| formula | space group | system | functional | remark | result | expt. |
|---|---|---|---|---|---|---|
| CCrNa2O7Si | P21/m, No. 11 | - | r2SCAN+U | - | VBM offset between the two spin channels 0.61 eV; energy separation between the spin-up and spin-down conduction band minima 1.75 eV | - |
| thallium fluoride (100) (Pbcm)/Cu$_{3}$VS$_{4}$(110) (P-43m) junction | - | - | r2SCAN+rVV10 with HSE06 band edges | - | valence band step from Cu$_{3}$VS$_{4}$ to TlF -1.77 eV; conduction band step from Cu$_{3}$VS$_{4}$ to TlF -0.274 eV | - |
| Sr2Zn3InGa4 | P-4m2 | - | r2SCAN | - | unscreened Drude plasma energy 5.42 eV; lowest bare plasma energy over all polarisations 4.44 eV; lowest plasmon energy 12.16 eV; solar absorptance α$_{s}$ (opaque) 39 %; luminous transmittance of a 10 nm thick film 21 %; spectral width of the hyperbolic regime 0.00 eV | - |
| Tb4PtGa12 | Im-3m | - | r2SCAN | - | electronic DOS at the Fermi energy 0.19 per eV per atom | - |
| CrSeS | P2$_{1}$/m | - | r2SCAN+rVV10 | - | worst-axis ρ$_{0λ}$ 27.5 ×10⁻¹⁶ Ω m²; current spin polarization 26 % | - |
| Sc5GeBi4 | I4/m | - | r2SCAN+rVV10 | - | Sc 3d partial density of states at the Fermi level per eV per Sc atom 0.20; Ge 4s partial density of states at the Fermi level per eV per Ge atom 0.002; Ge 4p partial density of states at the Fermi level per eV per Ge atom 0.25; Bi 6s partial density of states at the Fermi level per eV per Bi atom 0.002; Bi 6p partial density of states at the Fermi level per eV per Bi atom 0.23 | - |
| Y$_{3}$Ge$_{4}$(001) (Cmcm) contact on thallium indium diselenide (100) (I4/mcm) | - | - | r2SCAN+rVV10 with HSE06 band edges | this method failed a lab check: a barrier's change between two metals on one substrate | Φ$_{Bn}$ -0.239 eV; Φ$_{Bp}$ 1.19 eV | - |
| La$_{3}$W$_{2}$N$_{6}$ | I4/mmm | - | r2SCAN | - | color coordinate L* 52; a* -1; CIE 1976 b* coordinate -13; C*$_{ab}$ 13 | - |
| CsRbSn$_{2}$Cl$_{6}$ | C2/c | - | r2SCAN+rVV10 | - | tin 5p occupation number per atom 1.5; chlorine 3p occupation number per atom 5.5; band center ε_3p − E$_{VBM}$ of occupied Cl states -2.40 eV | - |
| monoclinic ZrO$_{2}$ | - | carbon-titanium pair (CO–TiZr) | PBE0 | - | transition level (+4/+2) above E$_{v}$ 2.92 eV; transition level (+2/−2) above E$_{v}$ 3.59 eV | - |
| palmierite-type Sr$_{3}$(PO$_{4}$)$_{2}$ | - | strontium vacancy defect (VSr), crystallographic site 6c, frac. coords. [0, 0, 0.21] | r2SCAN with HSE06 band edges | further charges may be stable | double acceptor level (−1/−2) above E$_{v}$ 1.68 eV; double acceptor level (−1/−2) below E$_{c}$ 5.75 eV | - |
| amorphous La40Zr32Hf28 oxynitride with 22% N | - | - | r2SCAN with HSE06's shift | a learned potential made the glass | calculated Tauc gap 3.797 eV; real part of the refractive index at 633 nm 2.237 | - |
| MgS | F-43m | 600 K | r2SCAN | - | phonon frequency below which 50% of the heat is carried 100 cm-1; phonon frequency below which 90% of the heat is carried 182 cm-1 | - |
| KAuSn$_{3}$ | I4mm | - | r2SCAN | - | interband ε$_{2}$ at 0.5 eV 49; interband ε$_{2}$ at 0.75 eV 38; interband ε$_{2}$ at 1 eV 23; interband ε$_{2}$ at 1.25 eV 17; interband ε$_{2}$ at 1.5 eV 13; interband ε$_{2}$ at 2 eV 12 | - |
| IrAgCl6 | C2 | - | r2SCAN+rVV10 | - | EFG asymmetry (Ag) 0.50 | - |
| Ce$_{2}$Zn$_{6}$Ge$_{3}$ | P-62m | - | r2SCAN | - | largest sphere-integrated spin magnetisation 1.01 Bohr magnetons; energy of the most stable non-altermagnetic spin configuration with respect to the most stable altermagnetic one -99 meV per magnetic atom | - |
| NbCo$_{4}$Ni | F-43m | - | r2SCAN | metallic, and in good metals electrons carry most of the heat | K/μ 2.60; compressional wave velocity 5.86 km s⁻¹; transverse elastic wave velocity v$_{t}$ 2.95 km s⁻¹; average acoustic velocity 3.31 km s⁻¹; Debye temperature T$_{D}$ 430 K; κ$_{L}$,min 1.2 W/(m·K) | - |
| Mn5B3 | I4/mcm | double counting: fixed, bands: r2scan, kelvin: 600 | r2SCAN+DMFT at 600 K with a fixed double counting | - | minimum of the magnetic-ion character at the VBM and at the CBM (DMFT, 0 if gapless or if the gap is set by a wide band) 0.00 % | - |
| Ag$_{2}$F$_{5}$ | P-1 | Ag 3d core level, reference: silver, in space group 225 | r2SCAN | - | initial-state term of the binding energy shift ΔE$_{B}$ -1.10 eV | - |
| KLiCeBr$_{5}$ | C2/c | - | r2SCAN+U | - | largest sphere-integrated spin magnetisation 1.01 Bohr magnetons; avg. spin splitting (VBM − 1 eV to VBM) 0.000 eV; average spin splitting in the lowest 1 eV of unoccupied states 0.002 eV; energy of the most stable non-altermagnetic spin configuration with respect to the most stable altermagnetic one 0.0 meV per magnetic atom | - |
| ZrCoNi$_{4}$ | F-43m | - | r2SCAN | - | interband ε$_{2}$ at 3 eV 14; interband ε$_{2}$ at 5 eV 8.9 | - |
| K$_{2}$AlF$_{5}$ | P4/mmm | hole transport | r2SCAN+SOC | The holes are so heavy that they may hop rather than move in bands, which the calculation assumes | thermoelectric power at 900 K and a carrier density of 1e+18 cm⁻³ 835 uV/K; thermoelectric power at 900 K and a carrier density of 1e+19 cm⁻³ 637 uV/K; thermoelectric power at 900 K and a carrier density of 1e+20 cm⁻³ 438 uV/K; thermoelectric power at 900 K and a carrier density of 1e+21 cm⁻³ 238 uV/K | - |
| Cr$_{2}$GaC | R3m | - | MACE-MPA-0 (machine-learned potential) | - | elastic constant C$_{44}$ 55.83 GPa; Poisson's ratio (Hill) 0.306; isotropic aggregate V$_{P}$ 6.379 km s⁻¹; transverse sound velocity v$_{t}$ of the polycrystalline aggregate 3.372 km s⁻¹; θ$_{D}$ from the mean sound velocity 501.5 K | - |
| Cs3Ag2PbBr9 | P-3m1 | - | r2SCAN+rVV10 | - | worst-axis ρ$_{0λ}$ 63.9 ×10⁻¹⁶ Ω m² | - |
| CoHf2O5 | Cmc21 | - | r2SCAN+U | - | max. atomic moment 2.56 Bohr magnetons; saturation magnetization 0.00 T; FM stabilisation energy against the most favourable competing order -17 meV per magnetic atom | - |
| PdAl2Cl8 | P21/c | - | r2SCAN+rVV10 | - | shear modulus μ 4.8 GPa; elastic modulus (E) 12.6 GPa; Poisson's ratio ν 0.31; volumetric mass density 2.51 g cm⁻³; bulk modulus (K) 10.4 GPa; universal anisotropic index 2.6 | density = 2.35 g/cm³ (directly measured density) |
| Zn$_{3}$Al$_{4}$Cr$_{2}$O$_{12}$ | C2/m | - | r2SCAN+U | - | electron density-of-states effective mass 1.2 m0; N$_{c}$ at room temperature 3.3e+19 per cm³; CB1–CB2 separation within the CBM spin channel 0.12 eV; opposite-spin CB edge relative to the overall CB minimum 0.11 eV; hole mass 7.3 m0; hole density-of-states effective mass 6.5 m0 | - |
| B2 MnNi | Pm-3m | at 600 K | r2SCAN | - | cubic anharmonic force as a percentage of the harmonic force at classical thermal displacements 19; 100 × τ$_{4ph}$⁻¹/τ$_{total}$⁻¹ for heat-carrying modes 24; wave-like tunneling share of κ$_{L}$ in percent 1 | - |
| SrBiTeO6 | P-31c | - | r2SCAN | - | EFG tensor eigenvalue V$_{zz}$ for Sr -1.14 ×10²¹ V/m²; EFG asymmetry (Sr) 0.00; Sr quadrupolar coupling constant C$_{Q}$ (absolute value) 8.37 MHz; highest-frequency Sr NQR line 1.40 MHz; EFG tensor eigenvalue V$_{zz}$ for Bi 17.8 ×10²¹ V/m²; EFG asymmetry (Bi) 0.00 | - |
| Ni$_{3}$Sn$_{4}$(100) (C2/m)/thallium fluoride (100) (Pbcm) | - | - | r2SCAN+rVV10 | - | closest atomic contact across the interface 1.95 Å | - |
| SrRh$_{4}$Sn$_{2}$ | P4$_{2}$/mnm | - | r2SCAN | - | σ$_{abs}$/V for a small spherical nanoparticle in water at λ = 400–700 nm 14 μm²/μm³; σ$_{abs}$/V for a small spherical nanoparticle in water at λ = 700–1350 nm 4.0 μm²/μm³ | - |
| Sm3FeAlS7 | P63 | - | r2SCAN | - | average phonon frequency of the Sm atoms 102 cm-1; average phonon frequency of the Fe atoms 134 cm-1; average phonon frequency of the Al atoms 341 cm-1; average phonon frequency of the S atoms 239 cm-1 | - |